Simulation summary

r2SCAN+rVV10 predicts that BaAgScTe3 (space group P21/m) has an elastic tensor component C11 of 43.9 GPa, an elastic tensor component C12 of 25.8 GPa, an elastic tensor component C13 of 31.8 GPa, an elastic tensor component C22 of 81.3 GPa, an elastic tensor component C23 of 28.1 GPa and an elastic tensor component C33 of 69.5 GPa.
r²SCAN predicts that Ni3AuAl2 (space group P4/mmm) has a σ_abs/V for a small spherical nanoparticle in water at λ = 400–700 nm of 25 μm²/μm³ and a σ_abs/V for a small spherical nanoparticle in water at λ = 700–1350 nm of 5.2 μm²/μm³.